First-principles data

1. InCuZr (P63mc): mBEEF unit-cell volume 112.8 Å³, number of atoms in the cell 6, volume per atom 18.80 Å³
2. In2AlAs3 (Imm2): MACE-MPA-0 (machine-learned potential) cell volume V 328.4 Å³, number of formula units Z 2, volume per atom 27.37 Å³
3. HfK2Cs2S4 (C222): DFT-PBEsol cell volume 788.9 Å³, number of formula units Z 2, volume per atom 43.83 Å³
4. IrRbF6 (R-3m): DFT-PBEsol volume of the conventional unit cell (hexagonal axes) 401.1 Å³, number of atoms in the cell 24, volume per atom 16.71 Å³
5. Re4Si7 (Cm): vdW-DF-cx cell volume (Z = 4) 603.7 Å³, volume per atom 13.72 Å³
6. KBrI2 (P63/mmc): DFT-PBEsol conventional cell volume 454.6 Å³, number of atoms in the cell 8
7. La5Si3O13 (P63/m): r2SCAN0 cell volume (Z = 2) 592.2 Å³
8. Mg3InLa2PtLi (Cm): DFT (r2SCAN) volume of the conventional unit cell (Z = 4) 779.7 Å³
9. Hf6Ni16Ge7 (Fm-3m): DFT (r2SCAN) volume of the conventional unit cell (Z = 4) 1520 Å³, volume per atom 13.10 Å³
10. InTa (P213): r2SCAN+SOC unit cell volume 159.7 Å³, number of atoms in the cell 8, volume per atom 19.96 Å³
11. CuZr (Pm-3m): DFT (r2SCAN) cell volume V (2 atoms) 34.72 Å³
12. PtFe5Mn2 (Imm2): DFT (r2SCAN) (remark: not the ground state; doubtful) cell volume V (Z = 2) 213.1 Å³
13. Mg4GeSiO8 (P3m1): rigid-ion Morse (force field) volume of the unit cell (14 atoms) 155.3 Å³
14. tungstenite (WS2) (P63/mmc): r2SCAN+D3(BJ) unit cell volume (Z = 2) 107.8 Å³
15. YZr2N3 (P-3m1): PET-MAD-S 1.6 (machine-learned potential) cell volume V 77.04 Å³, number of formula units Z 1
16. MoTaN2 (P-3m1): DFT-PBEsol unit-cell volume (Z = 1) 40.85 Å³
17. NbTaHfC2 (C2): optB88-vdW volume of the conventional unit cell 139.0 Å³, number of atoms in the cell 10
18. LuNiAl2 (Cmcm): DFT (r2SCAN) cell volume (16 atoms) 267.8 Å³, volume per atom 16.74 Å³
19. SiGe3O8 (Immm): PET-OMat-S (machine-learned potential) conventional cell volume 223.7 Å³, number of formula units Z 2
20. Fe8Cu16GeSi7Se32 (C2): DFT (r2SCAN) unit-cell volume (128 atoms) 2705 Å³
21. V2IrO5 (Pmn21): r2SCAN+U cell volume V (Z = 10) 828.8 Å³
22. Be3CdTe4 (I-42m): DFT (r2SCAN) unit cell volume 407.4 Å³, number of atoms in the cell 16
23. ZnAgScY (F-43m): PET-OMAD-S (machine-learned potential) cell volume 330.0 Å³, number of formula units Z 4, volume per atom 20.62 Å³
24. LuLiSTe (P3m1): r2SCAN+D3(BJ)+SOC cell volume V 99.81 Å³, number of atoms in the cell 4
25. Li3CuCl4 (R3m): r2SCAN+D3(BJ) volume of the conventional unit cell (hexagonal axes, Z = 3) 468.9 Å³
26. FeGdSi (P4/nmm): DFT (r2SCAN) volume of the conventional unit cell (6 atoms) 110.7 Å³
27. In2Cd2Zn3S8 (F222): DFT-PBEsol cell volume V 1353 Å³, number of formula units Z 4
28. SnTi2ZrSe8 (C2/m): rVV10 unit cell volume (Z = 2) 595.1 Å³, volume per atom 24.79 Å³
29. AlCa2BaO4F (I4/mcm): DFT (r2SCAN) cell volume V 482.8 Å³, number of formula units Z 4
30. Ge4V2O13 (C2): r2SCAN+U cell volume 595.5 Å³, number of formula units Z 2
31. Rh3Ni (Pmmn): DFT (r2SCAN) unit cell volume (Z = 2) 105.4 Å³
32. high-temperature tetragonal NbPO5: DFT-PBE conventional cell volume (14 atoms) 176.1 Å³